First-principles data

Within r2SCAN+rVV10, As4 Ba2 Ca1 In2 in #12 is found to have a one-dimensional r.m.s. amplitude of vibration of barium atoms at 298 K of 0.113 Å, a one-dimensional r.m.s. amplitude of vibration of calcium atoms at 298 K of 0.111 Å, a one-dimensional r.m.s. amplitude of vibration of indium atoms at 298 K of 0.107 Å and a one-dimensional r.m.s. amplitude of vibration of arsenic atoms at 298 K of 0.104 Å.
HgZnTe2 in Pna21 was studied in r2SCAN+rVV10, where its one-dimensional r.m.s. amplitude of vibration of mercury atoms at 298 K equals 0.176 Å, its one-dimensional r.m.s. amplitude of vibration of zinc atoms at 298 K equals 0.140 Å and its one-dimensional r.m.s. amplitude of vibration of tellurium atoms at 298 K equals 0.127 Å.
Within DFT-r2SCAN, Ba2HfO2S2 in I4/mmm is found to have a one-dimensional r.m.s. amplitude of vibration of barium atoms at 298 K of 0.087 Å, a one-dimensional r.m.s. amplitude of vibration of hafnium atoms at 298 K of 0.075 Å, a one-dimensional r.m.s. amplitude of vibration of oxygen atoms at 298 K of 0.091 Å and a one-dimensional r.m.s. amplitude of vibration of sulfur atoms at 298 K of 0.085 Å.
Within DFT-r2SCAN, Hg1 Na2 O2 in #139 is found to have a one-dimensional r.m.s. amplitude of vibration of sodium atoms at 298 K of 0.112 Å, a one-dimensional r.m.s. amplitude of vibration of mercury atoms at 298 K of 0.101 Å and a one-dimensional r.m.s. amplitude of vibration of oxygen atoms at 298 K of 0.110 Å.
Within DFT-r2SCAN, In2 O3 in #60 is found to have a one-dimensional r.m.s. amplitude of vibration of indium atoms at 298 K of 0.064 Å and a one-dimensional r.m.s. amplitude of vibration of oxygen atoms at 298 K of 0.074 Å.
Within DFT-r2SCAN, A15 V3Co is found to have a one-dimensional r.m.s. amplitude of vibration of vanadium atoms at 298 K of 0.060 Å and a one-dimensional r.m.s. amplitude of vibration of cobalt atoms at 298 K of 0.061 Å.
Bi1 F1 O2 Zn1 in #99 was studied in r2SCAN+rVV10, where its one-dimensional r.m.s. amplitude of vibration of bismuth atoms at 298 K equals 0.087 Å, its one-dimensional r.m.s. amplitude of vibration of zinc atoms at 298 K equals 0.089 Å, its one-dimensional r.m.s. amplitude of vibration of oxygen atoms at 298 K equals 0.096 Å and its one-dimensional r.m.s. amplitude of vibration of fluorine atoms at 298 K equals 0.148 Å.
Al1 Ba2 H7 in #15 was studied in DFT-r2SCAN, where its one-dimensional r.m.s. amplitude of vibration of barium atoms at 298 K equals 0.105 Å, its one-dimensional r.m.s. amplitude of vibration of aluminum atoms at 298 K equals 0.103 Å and its one-dimensional r.m.s. amplitude of vibration of hydrogen atoms at 298 K equals 0.169 Å.